First-principles data

- tetragonal CrCu₂Te₄ (I4̄2m): HSE06 theoretical bandgap energy 0.00 eV
- hexagonal PPtSc (P6̄m2): HSE06 theoretical bandgap energy 0.00 eV
- tetragonal N₂TeTh₂ (I4/mmm): HSE06 theoretical bandgap energy 2.35 eV
- NiₓCo₁₋ₓO (x = 0.75) (Fm3̄m), random-alloy phase: HSE06 theoretical bandgap energy 3.95 eV
- trigonal F₆Li₂Zr: r2SCAN theoretical bandgap energy 7.42 eV
- rock-salt GeSe: GW (G0W0 from HSE06) theoretical bandgap energy 0.16 eV; vs experimental value: GeSe (orthorhombic distorted rocksalt, Pnma): band gap 1.1 eV
- CH4S (C2/c): HSE06 theoretical bandgap energy 0.00 eV
- monoclinic MnPt₂Se₆ (C2/m), magnetic moments reversed on every other (001) plane: HSE06 theoretical bandgap energy 0.38 eV